Calculations on n-type carriers in trigonal MgZnSe2 (#156) with r²SCAN+SOC yield a thermopower at 900 K for a doping level of 1e+18 cm⁻³ of -410 uV/K, a thermopower at 900 K for a doping level of 1e+19 cm⁻³ of -220 uV/K and a thermopower at 900 K for a doping level of 1e+20 cm⁻³ of -78 uV/K.

With HSE06+SOC, we obtain for n-type carriers in trigonal SrZrTeO6 (#163) a thermopower at 900 K for a doping level of 1e+18 cm⁻³ of -661 uV/K, a thermopower at 900 K for a doping level of 1e+19 cm⁻³ of -463 uV/K, a thermopower at 900 K for a doping level of 1e+20 cm⁻³ of -270 uV/K and a thermopower at 900 K for a doping level of 1e+21 cm⁻³ of -94 uV/K.

With HSE06+SOC, we obtain for n-type carriers in monoclinic lithium monophosphide (#14) a thermopower at 900 K for a doping level of 1e+18 cm⁻³ of -636 uV/K, a thermopower at 900 K for a doping level of 1e+19 cm⁻³ of -440 uV/K, a thermopower at 900 K for a doping level of 1e+20 cm⁻³ of -257 uV/K and a thermopower at 900 K for a doping level of 1e+21 cm⁻³ of -125 uV/K.

Calculations on holes in tetragonal LaZnPO (#129) with HSE06+SOC yield a thermopower at 900 K for a doping level of 1e+18 cm⁻³ of 692 uV/K, a thermopower at 900 K for a doping level of 1e+19 cm⁻³ of 494 uV/K, a thermopower at 900 K for a doping level of 1e+20 cm⁻³ of 298 uV/K and a thermopower at 900 K for a doping level of 1e+21 cm⁻³ of 115 uV/K.

Calculations on n-type carriers in tetragonal LiUO2(AsO4)·4H2O (#85) with HSE06+SOC (remark: The electrons are so heavy that they may hop rather than move in bands, which the calculation assumes) yield a thermopower at 900 K for a doping level of 1e+18 cm⁻³ of -857 uV/K, a thermopower at 900 K for a doping level of 1e+19 cm⁻³ of -658 uV/K, a thermopower at 900 K for a doping level of 1e+20 cm⁻³ of -460 uV/K and a thermopower at 900 K for a doping level of 1e+21 cm⁻³ of -260 uV/K.

With HSE06+SOC, we obtain for n-type carriers in triclinic C2H5KN3O4PS (#2) a thermopower at 900 K for a doping level of 1e+18 cm⁻³ of -741 uV/K, a thermopower at 900 K for a doping level of 1e+19 cm⁻³ of -543 uV/K, a thermopower at 900 K for a doping level of 1e+20 cm⁻³ of -344 uV/K and a thermopower at 900 K for a doping level of 1e+21 cm⁻³ of -135 uV/K.

Calculations on holes in monoclinic Ba3PtAl10O20 (#12) with r²SCAN+SOC yield a thermopower at 900 K for a doping level of 1e+18 cm⁻³ of 709 uV/K, a thermopower at 900 K for a doping level of 1e+19 cm⁻³ of 511 uV/K, a thermopower at 900 K for a doping level of 1e+20 cm⁻³ of 311 uV/K and a thermopower at 900 K for a doping level of 1e+21 cm⁻³ of 93 uV/K.

With r²SCAN+SOC, we obtain for n-type carriers in orthorhombic antimony(III) oxide (#56) a thermopower at 900 K for a doping level of 1e+18 cm⁻³ of -633 uV/K, a thermopower at 900 K for a doping level of 1e+19 cm⁻³ of -435 uV/K, a thermopower at 900 K for a doping level of 1e+20 cm⁻³ of -244 uV/K and a thermopower at 900 K for a doping level of 1e+21 cm⁻³ of -100 uV/K.

With HSE06+SOC, we obtain for electrons in SrCaMgF6 (P-31c) a thermopower at 900 K for a doping level of 1e+18 cm⁻³ of -562 uV/K, a thermopower at 900 K for a doping level of 1e+19 cm⁻³ of -365 uV/K and a thermopower at 900 K for a doping level of 1e+20 cm⁻³ of -181 uV/K.

With r²SCAN+SOC, we obtain for holes in monoclinic Sr2CaIn2As4 (#12) (remark: The undoped crystal's own electrons and holes change the coefficient by 10 μV/K or more up to 10¹⁸ per cm³ at 600 K and up to 10¹⁹ at 900 K, and the second set's often at heavier doping and lower temperature too. Those values, of which some even have their sign reversed, hang on the gap, and on giving electrons and holes the same relaxation time. r2SCAN usually makes a gap too narrow. HSE06 gives these bands a gap of 0.73 eV) a thermopower at 900 K for a doping level of 1e+18 cm⁻³ of -75 uV/K, a thermopower at 900 K for a doping level of 1e+19 cm⁻³ of 208 uV/K, a thermopower at 900 K for a doping level of 1e+20 cm⁻³ of 250 uV/K and a thermopower at 900 K for a doping level of 1e+21 cm⁻³ of 100 uV/K.

With HSE06+SOC, we obtain for holes in orthorhombic auric oxide (#43) a thermopower at 900 K for a doping level of 1e+18 cm⁻³ of 813 uV/K, a thermopower at 900 K for a doping level of 1e+19 cm⁻³ of 615 uV/K, a thermopower at 900 K for a doping level of 1e+20 cm⁻³ of 417 uV/K and a thermopower at 900 K for a doping level of 1e+21 cm⁻³ of 222 uV/K.

With HSE06+SOC, we obtain for holes in monoclinic Ca6Se5S (#12) a thermopower at 900 K for a doping level of 1e+18 cm⁻³ of 636 uV/K, a thermopower at 900 K for a doping level of 1e+19 cm⁻³ of 438 uV/K, a thermopower at 900 K for a doping level of 1e+20 cm⁻³ of 247 uV/K and a thermopower at 900 K for a doping level of 1e+21 cm⁻³ of 102 uV/K.